Calculated properties

Q: What does DFT-r2SCAN give for trigonal AlB₂P₃ (P3m1, #156)?
A: The unit-cell parameter a is 3.386 angstrom and the c lattice constant is 17.37 angstrom.

Task: estimate the r²SCAN+rVV10 result for orthorhombic BiPtTe (Pmn2₁, #31).
Answer: average net Bader charge per Bi atom 0.64 e, average net Bader charge per Pt atom -0.66 e and average net Bader charge per Te atom 0.02 e

Q: What does r²SCAN+D4 give for orthorhombic Sr₂OI₂ (Ibam, #72) (-1% isotropic strain within the (100) plane)?
A: The total (electronic + ionic) dielectric constant is 9.5.

Task: estimate the r²SCAN with spin–orbit coupling result for electrons in cubic Ca₂RuH₆ (Fm-3m, #225).
Answer: Seebeck coefficient at 300 K and a carrier concentration of 1e+18 cm⁻³ -542 μV K⁻¹, Seebeck coefficient at 300 K and a carrier concentration of 1e+19 cm⁻³ -345 μV K⁻¹, Seebeck coefficient at 300 K and a carrier concentration of 1e+20 cm⁻³ -162 μV K⁻¹ and Seebeck coefficient at 300 K and a carrier concentration of 1e+21 cm⁻³ -46 μV K⁻¹

Task: estimate the DFT-PBEsol result for orthorhombic InAl₃AsP₃ (Pmm2, #25).
Answer: mean atomic volume 22.2 Å3/atom

Q: What does HSE06 with r²SCAN's spin-orbit shift give for PtSeTe on Mo0.25W0.75S2?
A: The calculated band gap of the bottom layer is 2.048 eV and the calculated band gap of the top layer is 1.131 eV.

Q: What does r²SCAN+rVV10 give for monoclinic C₃H₄KN₃O₄ (C2/m, #12)?
A: The dE_g/dP is -37.9 meV/GPa, the calculated derivative of the band gap with respect to ln V is 0.96 eV, the calculated rate of change of the minimum vertical gap with the natural logarithm of volume is 0.93 eV and the bulk modulus −V(∂P/∂V) is 25.5 GPa.

Q: What does r²SCAN+U give for cubic Rb₄LiMn₃F₁₂ (Im-3m, #229)?
A: The mean atomic volume is 14.5 Å3/atom.